Within r2SCAN+rVV10, C6H8Cl2O4Pb2 (space group No. 14) is found to have a C11 of 44.9 GPa, a C12 of 37.2 GPa, a C13 of 23.0 GPa, a C22 of 62.2 GPa, a C23 of 29.4 GPa and a C33 of 56.7 GPa.

CuTi2Sb3 (space group No. 115) was studied in r²SCAN, where its C11 equals 163 GPa, its C12 equals 80.8 GPa, its C13 equals 65.1 GPa, its C33 equals 162 GPa, its C44 equals 47.3 GPa and its C66 equals 94.1 GPa.